Calculated properties

1. PbTa$_{2}$O$_{6}$ in P4/mmm: DFT-PBEsol second-order elastic constant C$_{33}$ 402.0 GPa, second-order elastic constant C$_{44}$ 57.75 GPa, VRH Poisson's ratio 0.312, isotropic aggregate V$_{P}$ 6.185 km/s, shear sound speed (polycrystalline) 3.236 km/s, Debye temperature from elastic constants 448.9 K
2. V4PtGa in Cmc21: DFT-r2SCAN unscreened free-carrier plasma energy ħω_p 2.40 eV, minimum principal-axis bare plasma energy ħω_p,min 1.50 eV, first (lowest) plasmon energy 15.97 eV, percentage of solar radiation absorbed by an opaque slab 39 %, T$_{vis}$ of a 10 nm film 15 %, hyperbolic bandwidth 0.00 eV
3. La$_{2}$HfO$_{5}$ in C2/c: DFT-PBEsol minimum optical phonon frequency ω$_{min}$ at the Γ point (imaginary modes negative) 88.68 cm^-1, average high-frequency dielectric constant 4.722, directionally averaged long-wavelength refractive index 2.173
4. NaLi$_{2}$PSe$_{4}$ in I-42m: r²SCAN + SOC spin-orbit split-off energy 0.21 eV, spin splitting ΔE$_{VB}$ 14 meV, coefficient α of the SOC-induced valence-band spin splitting 0.24 eV Å, spin splitting of the conduction band 0.00 meV